{"formula": "TcLa6I10", "sg": "P-1", "xc": "r2SCAN+rVV10", "total magnetic moment [μB per formula unit]": 0.00}
{"formula": "Re2Pr3N6", "sg": "I4/mmm", "xc": "r²SCAN", "remark": "4f moments left out", "total magnetic moment [μB per formula unit]": 0.00}